Simulation summary

Task: estimate the DFT (r2SCAN) result for AcScGeO5 [C2/c].
Answer: volume of the conventional unit cell (Z = 4) 449.0 Å³

Task: estimate the MACE-MPA-0 (machine-learned potential) result for Ba2RuSnO6 [P4/mmm].
Answer: volume of the conventional unit cell 141.1 Å³ and number of atoms in the cell 10

Task: estimate the MACE-MPA-0 (machine-learned potential) result for PdPt3 [Pm-3m].
Answer: volume of the conventional unit cell 62.15 Å³, number of formula units Z 1 and volume per atom 15.54 Å³

Q: What does DFT (r2SCAN) give for fergusonite lanthanum niobate (remark: doubtful: the cell's symmetry or starting geometry may have kept it from a lower structure)?
A: The volume of the conventional unit cell is 339.8 Å³ and the number of atoms in the cell is 24.

Q: What does PET-MAD-S 1.6 (machine-learned potential) give for SnSiGe2 [P3m1]?
A: The volume of the conventional unit cell is 101.0 Å³ and the number of formula units Z is 1.

Task: estimate the PET-OMat-S (machine-learned potential) result for NiCoCu2In2 [P-6m2].
Answer: volume of the conventional unit cell 87.60 Å³, number of atoms in the cell 6 and volume per atom 14.60 Å³

Task: estimate the DFT (r2SCAN) result for Na4GaICl4 [C2/m].
Answer: volume of the conventional unit cell 510.8 Å³ and number of formula units Z 2

Task: estimate the DFT (r2SCAN) result for Sc3Tc [P4/mmm].
Answer: volume of the conventional unit cell 85.00 Å³, number of atoms in the cell 4 and volume per atom 21.25 Å³

Q: What does DFT (PBEsol) give for Sc2IrNi2Pt [C2/c]?
A: The volume of the conventional unit cell is 357.6 Å³ and the number of formula units Z is 4.

Q: What does r²SCAN+rVV10 give for LiCdBi [F-43m]?
A: The volume of the conventional unit cell (Z = 4) is 310.7 Å³.

Task: estimate the DFT (r2SCAN) result for LaFeGe [P4/nmm].
Answer: volume of the conventional unit cell 123.8 Å³ and number of formula units Z 2

Q: What does DFT (PBEsol) give for Cd3Y3Au2Ag [P-62m]?
A: The volume of the conventional unit cell is 197.3 Å³ and the number of formula units Z is 1.

Task: estimate the DFT (r2SCAN) result for LiGa2Te4 [P-3m1].
Answer: volume of the conventional unit cell 212.5 Å³ and number of atoms in the cell 7

Q: What does MS-PBEl give for CrZn [P4/mmm] (remark: not the ground state; doubtful)?
A: The volume of the conventional unit cell (Z = 1) is 24.59 Å³ and the volume per atom is 12.30 Å³.

Q: What does DFT (PBEsol) give for Ni4LiSb [C2/m]?
A: The volume of the conventional unit cell (12 atoms) is 142.5 Å³.

Q: What does DFT (r2SCAN) give for CaPtH4 [Immm]?
A: The volume of the conventional unit cell (Z = 2) is 129.7 Å³.

Task: estimate the DFT (PBEsol) result for Sc6In3PN2 [C2/m].
Answer: volume of the conventional unit cell (Z = 2) 435.6 Å³

Q: What does DFT (r2SCAN) give for FeNiAs4 [P2/m]?
A: The volume of the conventional unit cell is 94.38 Å³, the number of formula units Z is 1 and the volume per atom is 15.73 Å³.

Q: What does DFT (PBEsol) give for MgGaAlSe2S2 [C2]?
A: The volume of the conventional unit cell (Z = 2) is 325.5 Å³ and the volume per atom is 23.25 Å³.

Task: estimate the DFT (LDA) result for spinel tin nitride.
Answer: volume of the conventional unit cell (Z = 8) 714.9 Å³

Q: What does PET-OMat-S (machine-learned potential) give for MgCd2ZnTe4 [Amm2]?
A: The volume of the conventional unit cell is 545.9 Å³, the number of formula units Z is 2 and the volume per atom is 34.12 Å³.

Task: estimate the DFT (PBEsol) result for MgZnSc4O8 [R3m].
Answer: volume of the conventional unit cell (hexagonal axes, 42 atoms) 490.8 Å³

Task: estimate the r²SCAN+rVV10 result for Ta3Sb4 [C2/m].
Answer: volume of the conventional unit cell 926.5 Å³ and number of formula units Z 6

Q: What does r²SCAN+rVV10 give for CuMg3SbF5 [P2_1]?
A: The volume of the conventional unit cell is 1053 Å³ and the number of atoms in the cell is 80.